Ba4Au3 (C2/m) was studied in PET-OMat-S (machine-learned potential), where its formation energy equals -0.63 eV/atom.

Ba3WN4 (Pbca) was studied in HSE06, where its formation energy equals -0.95 eV/atom.

Sb7AlN4P4 (P3m1, trigonal) was studied in r²SCAN, where its formation energy equals 0.27 eV/atom.

Within r²SCAN, Y4ZrZn5 (P4/mmm, tetragonal) is found to have a formation energy of -0.36 eV/atom.